| compound | space group | theory | remark | result |
|---|---|---|---|---|
| cubic Laves phase LaOs₂ | - | PBEsol | - | unit cell volume 449.5 Å³; number of atoms in the cell 24 |
| NiAu₅ | C2/m, No. 12 | EAM (force field) | doubtful: it relaxed to a cell whose proportions differ from the given one's by over 8% | unit cell volume 193.0 Å³; number of formula units Z 2 |
| ZnYPd₂ | P4/mmm, No. 123 | LDA | - | unit cell volume 66.76 Å³; number of formula units Z 1; volume per atom 16.69 Å³ |
| 2H-niobium diselenide | - | GFN1-xTB (tight binding) | - | cell volume (Z = 2) 106.5 Å³; volume per atom 17.75 Å³ |
| rutile-type iridium oxide | - | PBEsol | - | cell volume 63.06 Å³; number of formula units Z 2; volume per atom 10.51 Å³ |
| WCo₂ | Fd3̄m, No. 227 | r2SCAN | - | volume of the conventional unit cell 294.8 Å³; number of formula units Z 8 |
| CoCu | R-3m | PBE | - | unit cell volume (hexagonal axes, Z = 3) 69.10 Å³ |
| InBiO4 | Cmmm | r2SCAN | - | cell volume 161.2 Å³; number of atoms in the cell 12; volume per atom 13.44 Å³ |
| rock-salt lithium chloride | - | PET-MAD-S 1.6+D3(BJ) (machine-learned potential) | - | volume of the unit cell (Z = 4) 130.3 Å³ |
| FeSeI | P2₁/c, No. 14 | r2SCAN+rVV10 | - | cell volume (Z = 4) 362.5 Å³ |
| KPb2SbTe4 | C2/m | r2SCAN+rVV10 | - | cell volume V (16 atoms) 557.3 Å³ |
| Mg₃SbBi | P3m1, No. 156 | PBE+D3(BJ) | - | unit cell volume (5 atoms) 131.1 Å³ |
| VPd6Au5 | Cmmm | r2SCAN | - | unit-cell volume (Z = 2) 381.4 Å³ |
| Bi₄Te₄SO | P2/m, No. 10 | SevenNet-l3i5+D3(BJ) (machine-learned potential) | - | volume of the conventional unit cell 283.5 Å³; number of atoms in the cell 10; volume per atom 28.35 Å³ |
| scheelite zirconium germanate | - | PBEsol | - | conventional cell volume 249.7 Å³; number of atoms in the cell 24; volume per atom 10.40 Å³ |
| ScYN₂ | P4mm, No. 99 | HSE06 | - | unit cell volume (Z = 3) 156.4 Å³ |